Simulation summary

- MgCd4O5 (space group I-4): r2SCAN cell volume (20 atoms) 305.4 Å³
- hafnium germanate (space group I4_1/amd): r2SCAN cell volume (24 atoms) 278.6 Å³
- LiFePt2 (space group P4/mmm): r2SCAN unit cell volume (Z = 1) 53.80 Å³
- Zn5MgS6 (space group R3): PBEsol volume of the unit cell (hexagonal axes, Z = 3) 712.3 Å³, volume per atom 19.79 Å³
- Zr2Sc7 (space group P-31m): r2SCAN cell volume V (Z = 1) 220.0 Å³
- lutetium niobate (space group I4_1/amd): MACE-MPA-0+D3(BJ) (machine-learned potential) cell volume (24 atoms) 339.5 Å³
- ZrGe2SiO8 (space group Amm2): rigid-ion Morse (force field) unit cell volume 482.7 Å³, number of formula units Z 4, volume per atom 10.06 Å³
- BaMnCoP2 (space group I-4m2): PET-OMat-S (machine-learned potential) cell volume V (Z = 2) 184.2 Å³
- Au2S (space group Pn-3m): r2SCANh volume of the unit cell (6 atoms) 147.0 Å³
- Sn2ZrS4 (space group Pbam): r2SCAN+rVV10 cell volume (Z = 2) 364.6 Å³
- In4Mn2O9 (space group Cm): r2SCAN+U conventional cell volume (Z = 2) 366.0 Å³, volume per atom 12.20 Å³
- Ti2Rh6B (space group Fm-3m): r2SCAN unit cell volume 481.0 Å³, number of atoms in the cell 36, volume per atom 13.36 Å³
- Sn2AgCsO3 (space group C2): r2SCAN unit cell volume 648.9 Å³, number of formula units Z 4
- WCo (space group Pmma): r2SCAN conventional cell volume 51.25 Å³, number of formula units Z 2
- SnTiCd2Cu4Se4Te4 (space group Amm2): PET-OMat-S (machine-learned potential) volume of the unit cell 874.0 Å³, number of formula units Z 2
- Bi12Ca2Se7S14 (space group R-3): r2SCAN+rVV10 unit cell volume (hexagonal axes, 105 atoms) 2805 Å³, volume per atom 26.71 Å³
- Au6Cu4Cs (space group P-31m): PBE conventional cell volume (Z = 1) 245.9 Å³
- TiFeCoSi (space group F-43m): LAK unit cell volume 189.9 Å³, number of atoms in the cell 16
- zinc-blende SiGe (space group F-43m): WC cell volume (8 atoms) 170.0 Å³, volume per atom 21.25 Å³
- ZnMg3Ba (space group P2_1/m): r2SCAN cell volume (10 atoms) 282.2 Å³
- Tm2HoNa3S6 (space group C2/m): r2SCAN volume of the unit cell (Z = 2) 528.7 Å³
- Hg3Ni4Si3 (space group Pm): PBEsol unit-cell volume (Z = 1) 147.9 Å³
- In3NP2 (space group Immm): PBE conventional cell volume (12 atoms) 221.7 Å³
- Sr2SnPbO6 (space group Fm-3m): MACE-MPA-0+D3(BJ) (machine-learned potential) unit-cell volume 582.9 Å³, number of atoms in the cell 40